First-principles data

- Pb₃HgSeTe₃ (Amm2): r2SCAN+SOC unit-cell volume 542.0 Å³, number of atoms in the cell 16
- Sc₅SbS₄ (Immm): r²SCAN unit-cell volume (20 atoms) 385.0 Å³